K2PrCl5 in Pnma / r²SCAN+rVV10 / electron band mass 3.40 m_0
rhombohedral SrZnSi₂O₆ in R3̄, with the lattice vectors of SrZnC₂O₆ / DFT (r2SCAN) / electron band mass 0.44 m_0
CoMnAsO6 in C2/c / r²SCAN+U / electron band mass 6.50 m_0
triclinic AgPdO(PO₄) in P1̄ / DFT (r2SCAN) / electron band mass 7.60 m_0
monoclinic (H₃O)ClO₄ in P2₁/c / r²SCAN+rVV10 / electron band mass 0.61 m_0
tetragonal CsMg₂GaSe₄ in I4̄2m / TM / electron band mass 0.19 m_0
monoclinic Cs₃Al₂P₃ in P2₁/m / r²SCAN+rVV10 / electron band mass 0.51 m_0
monoclinic SiSSe in P2₁/c / GLLB-SC (remark: doubtful) / electron band mass 0.91 m_0
garnet-type Na₃Li₃Sc₂F₁₂ / DFT (r2SCAN) / electron band mass 39.00 m_0
Tl2Cu2S3 in Pnma / DFT (r2SCAN) / electron band mass 0.56 m_0
tetragonal Cs₂AgCl₇ in I4/mmm / DFT (r2SCAN) / electron band mass 0.56 m_0
tetragonal Al₂BiSb in I4̄2d / r²SCAN+rVV10 / electron band mass 0.08 m_0
trigonal WMo₂Te₄Se₂ in P3m1 / r²SCAN+rVV10 / electron band mass 0.46 m_0
Cs4CuAgAs2 in C2/m / r²SCAN+rVV10 / electron band mass 0.41 m_0
triclinic C₂₄H₃₈Cu₄I₆N₄O₄ in P1̄ / r²SCAN+rVV10 / electron band mass 38.00 m_0
tetragonal Cs₂GeBr₅F in I4mm / r²SCAN+rVV10 / electron band mass 0.48 m_0